When V12RhSn3 in Pmmm is calculated with DFT-r2SCAN, the first-neighbor distance r(V–V) is 2.26 Å, the minimum vanadium–rhodium bond distance d_min is 2.65 Å and the minimum vanadium–tin bond distance d_min is 2.73 Å.

When Cu4Ga3AlSe8 in P1, #1 is calculated with DFT-r2SCAN (remark: signs depend on the cell's orientation), the piezoelectric stress coefficient e31 is 0.00 C/m², the piezoelectric stress coefficient e32 is 0.01 C/m², the piezoelectric stress coefficient e33 is -0.01 C/m², the piezoelectric stress coefficient e34 is 0.01 C/m², the piezoelectric stress coefficient e35 is -0.01 C/m² and the piezoelectric stress coefficient e36 is 0.00 C/m².

When Ga2VO4 in Imma, #74 is calculated with r²SCAN+U, the crystallographic density Dx is 5.78 g/cm^3, the signed distance to the hull of all other phases (positive above) is 49 meV/atom and the total density of states (TDOS) at EF is 0.04 per eV per atom.

When RuB2 in Pmmn, #59 (at T = 300 K) is calculated with DFT-r2SCAN, the median mean free path of heat-carrying phonons is 76 nm, the median velocity of the phonons responsible for heat conduction is 3.8 km/s and the thermal-conductivity-weighted median phonon lifetime is 20 ps.

When AlB2-type HfB2 in P6/mmm is calculated with DFT-r2SCAN, the avg. Im ε_inter for λ from 800 to 2500 nm is 23.

We ran DFT-r2SCAN on CsRbLi2Se2 in P4mm (on the lattice of CsRbLi2S2) and found that its calculated minimum direct band gap is 2.957 eV.

We ran r²SCAN+rVV10 on CsAg in R-3m, #166 and found that its sliding energy barrier is 0.00 meV/Å^2 and its sliding barrier ΔE_slide (larger value if there are two inequivalent gaps) is 0.00 meV/Å^2.

When GaCr3HfSe8 in R3m, #160 is calculated with DFT-r2SCAN, the minimum gallium–selenium bond distance d_min is 2.44 Å, the minimum chromium–selenium bond distance d_min is 2.48 Å and the minimum hafnium–selenium bond distance d_min is 2.54 Å.

We ran DFT-r2SCAN on PdAgAl2 in P4/mmm, #123 and found that its plasma frequency ωp is 7.40 eV, its square root of the mean-square Fermi velocity is 12.6 ×10⁵ m/s, its resistivity–mean free path product (ρλ) is 11.6 ×10⁻¹⁶ Ω m², its minimum plasma energy ħω_p is 6.98 eV, its highest plasma frequency ωp in any direction is 7.60 eV and its ρλ along the most favorable axis is 11.0 ×10⁻¹⁶ Ω m².

When BaLaMg10 in Pmmm, #47 is calculated with DFT-r2SCAN, the interband part of Im ε(ω) at a photon energy of 3 eV is 7.7 and the interband part of Im ε(ω) at a photon energy of 5 eV is 1.8.

When Sr5MnS6 in C2/m, #12 is calculated with r²SCAN+rVV10, the net spin moment is 0.00 μB per atom.

When PdH in Fm-3m is calculated with revTPSS, the elastic tensor component C33 is 247 GPa, the elastic tensor component C44 is 67.5 GPa and the elastic tensor component C66 is 67.5 GPa.